At the r2SCAN+U level, monoclinic BaCa2CoF8 (space group P2/m, No. 10) shows a density-of-states mass of conduction electrons of 28 m_e, an effective conduction band density of states (300 K) of 3.8e+21 per cm³, a splitting between the lowest CB and the next like-spin CB of 0.51 eV, an effective mass of holes of 37 m_e, an effective hole mass for density of states calculations of 19 m_e and a N_V (300 K) of 2e+21 per cm³.
According to r2SCAN+D3(BJ), monoclinic CCl3F3Sn (space group C2/m, No. 12) (remark: doubtful) has a directionally averaged hole effective mass (harmonic mean) of 3.371 m_e.
At the r2SCAN + SOC level, monoclinic K6H2ICl3 (space group C2/m, No. 12) shows a r2SCAN+SOC band gap of 4.14 eV.
At the r2SCAN+rVV10 level, monoclinic KSr3Br7 (space group C2/m, No. 12) shows an E_hull of 64 meV per atom, a crystal binding energy relative to isolated atoms of 3.85 eV atom⁻¹ and a crystal density of 3.76 g/cc.
At the SCAN level, orthorhombic LaDyAl2O6 (space group Pmn2_1, No. 31) (element: O) (remark: 4f moments left out) shows an E_b of the most loosely bound O atom of 6.96 eV, a V(pristine) − V(with one vacancy) for the most weakly bound O atom of 1.2 Å3 and a change in total magnetic moment of the cell on removing one O atom of 0.00 Bohr magnetons.
According to HSE06, triclinic C7H6N4S (space group P-1, No. 2) has a calculated minimum direct energy gap of 2.88 eV and a calculated band gap including spin-orbit coupling of 2.85 eV.
At the r²SCAN level, tetragonal SrPd2GaSb (space group P4/nmm, No. 129) shows a crystal density of 7.56 g/cc.
According to HSE06, tetragonal Co3Pt (space group I4/mmm, No. 139) has a D(E) averaged from about 0.2 eV below to about 0.2 eV above E_F of 0.347 states/eV per atom, a spin polarisation near the Fermi level of -46.49 % and a maximum local spin moment of 2.184 Bohr magnetons.